Computed values

RhTi5S10 (space group P-1) | r2SCAN meta-GGA | energy above hull 0.0 meV/atom | cohesive energy 5.09 eV/atom | states at Fermi level 0.32 per eV per atom | unenhanced Sommerfeld coefficient 12.0 mJ/(mol K²) | density 3.82 g/cm³
Ru9Pt (space group P-6m2) | PBEsol+DMFT | electronic heat capacity coefficient γ 23.02 mJ/(mol K²)
Be1 In2 Se4 (space group I-42m) | r²SCAN+rVV10 | vibrational entropy (50 K) 37.1 J/(mol K) | vibrational entropy (100 K) 95.2 J/(mol K) | vibrational entropy (200 K) 184.8 J/(mol K) | vibrational entropy (298 K) 245.7 J/(mol K) | vibrational entropy (600 K) 361.9 J/(mol K) | vibrational entropy (1000 K) 450.1 J/(mol K)
Ni2 Ti3 Zn3 (space group P-62m) | PBEsol+DMFT | electronic heat capacity coefficient γ 18.608 mJ/(mol K²)
Ag1 Mg6 Pt5 (space group P2/m) | r2SCAN meta-GGA | energy above hull 7 meV/atom | cohesive energy 4.26 eV/atom | states at Fermi level 0.22 per eV per atom | unenhanced Sommerfeld coefficient 6.2 mJ/(mol K²) | density 10.76 g/cm³ | formation energy with spin-orbit coupling -0.763 eV/atom
Sn1 Ti3 (space group Pm-3m), -0.5% uniaxial strain along [111] | PBEsol+DMFT | electronic heat capacity coefficient γ 16.992 mJ/(mol K²)
beta-Sn2P2O7 (space group P-1) | r2SCAN meta-GGA | vibrational entropy (50 K) 35 J/(mol K) | vibrational entropy (100 K) 86 J/(mol K) | vibrational entropy (200 K) 170 J/(mol K) | vibrational entropy (298 K) 239 J/(mol K) | vibrational entropy (600 K) 388 J/(mol K) | vibrational entropy (1000 K) 517 J/(mol K)
Ag2 Ca2 Sr1 (space group P4/mbm) | r2SCAN meta-GGA | energy above hull 36 meV/atom | cohesive energy 2.56 eV/atom | states at Fermi level 0.89 per eV per atom | unenhanced Sommerfeld coefficient 10.55 mJ/(mol K²) | density 4.16 g/cm³
O8 Sr6 Zr1 (space group Fm-3m) | r²SCAN, harmonic, at constant volume | harmonic heat capacity at 298 K by r2SCAN 322 J/(mol K)
Au2 Mn2 Pd3 (space group C2/m) | r2SCAN meta-GGA | energy above hull 54 meV/atom | cohesive energy 4.03 eV/atom | states at Fermi level 0.38 per eV per atom | unenhanced Sommerfeld coefficient 6.30 mJ/(mol K²) | density 12.47 g/cm³ | formation energy with spin-orbit coupling -0.378 eV/atom
Co2 In1 Ta1 (space group Fm-3m) | PBEsol+DMFT | electronic heat capacity coefficient γ 23.920 mJ/(mol K²)
P3 Y2 Zr1 (space group I4/mmm) | r2SCAN meta-GGA | energy above hull 41 meV/atom | cohesive energy 5.74 eV/atom | states at Fermi level 0.25 per eV per atom | unenhanced Sommerfeld coefficient 3.60 mJ/(mol K²) | density 4.72 g/cm³
Cr5 S8 (space group C2/m) | r²SCAN, harmonic | ratio of the lowest phonon gap's upper edge to its lower (1 if there is no gap) by r2SCAN 1 | zero-point energy by r2SCAN 46.1 meV per atom | vibrational entropy at 298 K by r2SCAN 311 J/(mol K)
AgFe(CO3)2 (space group R-3) | r²SCAN+U | isochoric heat capacity (50 K) 31 J/(mol K) | isochoric heat capacity (100 K) 76 J/(mol K) | isochoric heat capacity (200 K) 128 J/(mol K) | isochoric heat capacity (298 K) 158 J/(mol K) | isochoric heat capacity (600 K) 208 J/(mol K) | isochoric heat capacity (1000 K) 231 J/(mol K)
Al2 Co1 Cu2 (space group I4/mmm) | PBEsol+DMFT | electronic heat capacity coefficient γ 13.520 mJ/(mol K²)
Y2Ni3ZnSi4 (space group P-4m2) | r2SCAN meta-GGA | energy above hull 0.0 meV/atom | cohesive energy 5.03 eV/atom | states at Fermi level 0.31 per eV per atom | unenhanced Sommerfeld coefficient 7.3 mJ/(mol K²) | density 5.84 g/cm³
Hf1 Ti2 (space group P6/mmm) | PBEsol+DMFT | electronic heat capacity coefficient γ 8.298 mJ/(mol K²)
Ge3 Hf3 Nb2 (space group P6_3/mcm) | r2SCAN meta-GGA | energy above hull 0.0 meV/atom | cohesive energy 6.18 eV/atom | states at Fermi level 0.54 per eV per atom | unenhanced Sommerfeld coefficient 10.24 mJ/(mol K²) | density 10.76 g/cm³ | formation energy with spin-orbit coupling -0.731 eV/atom
Co4Ag2AlSn (space group P4/mmm), 1 + 1 superlattice | PBEsol+DMFT | electronic heat capacity coefficient γ 66.552 mJ/(mol K²)
Sc2Cu5Al5 (space group Pmmm) | r2SCAN meta-GGA | energy above hull 24 meV/atom | cohesive energy 4.19 eV/atom | states at Fermi level 0.31 per eV per atom | unenhanced Sommerfeld coefficient 8.8 mJ/(mol K²) | density 4.96 g/cm³
CaBi2Se4 (space group R-3m) | r²SCAN+rVV10 | isochoric heat capacity (50 K) 80.5 J/(mol K) | isochoric heat capacity (100 K) 135.8 J/(mol K) | isochoric heat capacity (200 K) 163.1 J/(mol K) | isochoric heat capacity (298 K) 169.4 J/(mol K) | isochoric heat capacity (600 K) 172.9 J/(mol K) | isochoric heat capacity (1000 K) 174.3 J/(mol K)
Hf3 Pd2 Rh2 (space group C2/m) | r2SCAN meta-GGA | energy above hull 93 meV/atom | cohesive energy 6.25 eV/atom | states at Fermi level 0.49 per eV per atom | unenhanced Sommerfeld coefficient 7.98 mJ/(mol K²) | density 13.21 g/cm³ | formation energy with spin-orbit coupling -0.805 eV/atom
NbZn4 (space group R-3m), on the lattice of NbAu4 | PBEsol+DMFT | electronic heat capacity coefficient γ 8.025 mJ/(mol K²)
Mn3 Ti2 Zr1 (space group R3m), double counting: fixed, bands: pbesol, kelvin: 600 | PBEsol+DMFT at 600 K with a fixed double counting | magnetic ions' share of the states at the poorer edge of the gap by DMFT, taken as 0 if there is no gap or a wide band sets it 0.00 % | electronic heat capacity coefficient by DMFT 43.8 mJ/(mol K²)
CaSc3Ag4 (space group P4/mmm) | r2SCAN meta-GGA | energy above hull 37 meV/atom | cohesive energy 3.44 eV/atom | states at Fermi level 0.73 per eV per atom | unenhanced Sommerfeld coefficient 13.76 mJ/(mol K²) | density 6.01 g/cm³
Al1 Co1 Ta1 (space group Imma) | PBEsol+DMFT | electronic heat capacity coefficient γ 10.596 mJ/(mol K²)
Ba2 Bi1 I1 (space group R-3m) | PET-OMAD-S (machine-learned potential) | lowest optical phonon at the zone centre (negative if imaginary) 50.71 cm⁻¹ | mean linear thermal expansion coefficient at 300 K 27.70 10⁻⁶/K | mean Grüneisen parameter at 300 K 1.695 | heat capacity at constant pressure at 300 K 103.08 J/(mol K) | entropy at 298.15 K 224.28 J/(mol K)
TaMoCo3Al3 (space group Pmm2) | PBEsol+DMFT | electronic heat capacity coefficient γ 25.688 mJ/(mol K²)
Ag4 Mg3 Ti1 (space group P4/mmm) | PBEsol+DMFT | electronic heat capacity coefficient γ 15.736 mJ/(mol K²)
Rh1 Sb1 Se1 (space group P2_13) | r2SCAN meta-GGA | isochoric heat capacity (50 K) 16.8 J/(mol K) | isochoric heat capacity (100 K) 45.3 J/(mol K) | isochoric heat capacity (200 K) 65.1 J/(mol K) | isochoric heat capacity (298 K) 70.2 J/(mol K) | isochoric heat capacity (600 K) 73.8 J/(mol K) | isochoric heat capacity (1000 K) 74.4 J/(mol K)
TiNbCu (space group P21/m) | r2SCAN meta-GGA | energy above hull 74 meV/atom | cohesive energy 5.02 eV/atom | states at Fermi level 0.74 per eV per atom | unenhanced Sommerfeld coefficient 5.25 mJ/(mol K²) | density 7.29 g/cm³
Au1 Ba1 Ge2 Pd1 (space group P4/nmm) | r2SCAN meta-GGA | energy above hull 37 meV/atom | cohesive energy 4.05 eV/atom | states at Fermi level 0.51 per eV per atom | unenhanced Sommerfeld coefficient 5.95 mJ/(mol K²) | density 8.91 g/cm³ | formation energy with spin-orbit coupling -0.594 eV/atom